{"compound": "InScN2", "space_group": "P3m1", "method": "N12", "cell volume V [Å³]": 220.2, "number of atoms in the cell": 16, "volume per atom [Å³]": 13.76}
{"compound": "Zn₃Ga₁₀As₄Te₁₂", "space_group": "No. 218", "method": "r2SCAN+rVV10", "cell volume V (58 atoms) [Å³]": 1605}
{"compound": "MgO", "method": "MACE-MPA-0+D3(BJ) (machine-learned potential)", "cell volume V (Z = 4) [Å³]": 74.64}
{"compound": "AgAlO₂", "space_group": "No. 33", "method": "r²SCAN", "cell volume V (Z = 4) [Å³]": 203.7}
{"compound": "Sr₂MoWO₆", "space_group": "No. 2", "method": "GGA-PBEsol", "cell volume V (10 atoms) [Å³]": 124.1}
{"compound": "Ti3Te", "space_group": "Pm-3n", "method": "HSE", "cell volume V [Å³]": 137.5, "number of atoms in the cell": 8}
{"compound": "ErHS", "space_group": "P4/nmm", "method": "r²SCAN", "cell volume V (6 atoms) [Å³]": 88.86}
{"compound": "La₅Pb₂O₁₂", "space_group": "No. 12", "method": "HSE", "cell volume V (Z = 2) [Å³]": 620.1}
{"compound": "LaMnFeSn₂", "space_group": "No. 119", "method": "HSE03", "remark": "not the ground state", "cell volume V [Å³]": 237.7, "number of formula units Z": 2}
{"compound": "Mg3Si2GeSb6", "space_group": "P31m", "method": "r²SCAN", "cell volume V [Å³]": 374.7, "number of formula units Z": 1, "volume per atom [Å³]": 31.22}
{"compound": "Cs₂NiTe₂", "space_group": "No. 55", "method": "r2SCAN+rVV10", "cell volume V (Z = 2) [Å³]": 351.2}
{"compound": "NaAgH2O2", "space_group": "C2", "method": "GGA-PBE", "cell volume V [Å³]": 139.1, "number of atoms in the cell": 12}
{"compound": "LiAuPbAl", "space_group": "No. 216", "method": "GGA-PBEsol", "cell volume V [Å³]": 318.7, "number of formula units Z": 4}
{"compound": "RbCoS₂", "space_group": "No. 15", "method": "r2SCAN+rVV10", "cell volume V [Å³]": 401.3, "number of formula units Z": 4}
{"compound": "NiSiO₃", "space_group": "No. 148", "method": "rigid-ion Morse (force field)", "cell volume V (hexagonal axes, 30 atoms) [Å³]": 273.6, "volume per atom [Å³]": 9.119}
{"compound": "GaNbO₄", "space_group": "No. 12", "method": "GGA-PBEsol", "cell volume V [Å³]": 298.7, "number of formula units Z": 4, "volume per atom [Å³]": 12.44}